Computed values

rhombohedral RbIO3(11-20)/rhombohedral BiAlO3(11-20) interface / r²SCAN+rVV10 / shortest film–substrate distance: 1.93 angstrom
I4/mcm Mo5Si3(110) on Fd-3m C(110) / r²SCAN+rVV10 / shortest film–substrate distance: 1.84 angstrom
trigonal TiTe2(0001)/cubic ScPtSb(110) interface / r²SCAN+rVV10 / shortest film–substrate distance: 2.83 angstrom / interface dipole (ID): 0.75 eV
Pnma MoGe2(001) on Fm-3m HfO2(111) / r²SCAN+rVV10 / shortest film–substrate distance: 2.12 angstrom / interface dipole (ID): 0.13 eV
α-Pt2Si(112)/zircon-type TaBO4(100) interface / r²SCAN+rVV10 / shortest film–substrate distance: 1.80 angstrom / interface dipole (ID): 0.206 eV
TaN(11-20) (P-62m)/tetragonal V3B2(100) interface / r²SCAN+rVV10 / shortest film–substrate distance: 1.68 angstrom
MAX-phase Zr2InN(0001)/tetragonal ScVO4(101) interface / r²SCAN+rVV10 / shortest film–substrate distance: 2.01 angstrom / interface dipole (ID): 1.19 eV
I4/mmm MoSi2(101) on C2/m AlNbO4(001) / r²SCAN+rVV10 / shortest film–substrate distance: 1.76 angstrom / interface dipole (ID): 1.34 eV
fcc Pt(111)/rhombohedral Bi2Te2S(0001) interface / r²SCAN+rVV10 / shortest film–substrate distance: 2.54 angstrom
cubic BaMoO3(100)/hexagonal CaP(10-10) interface / r²SCAN+rVV10 / shortest film–substrate distance: 2.32 angstrom / interface dipole (ID): 0.260 eV
orthorhombic Ir3Si4(100)/rhombohedral NaTmS2(10-11) interface / r²SCAN+rVV10 / shortest film–substrate distance: 2.17 angstrom / interface dipole (ID): 1.61 eV
Fm-3m Co2FeAl(111) on Fm-3m HfO2(111) / r²SCAN+rVV10 / shortest film–substrate distance: 1.93 angstrom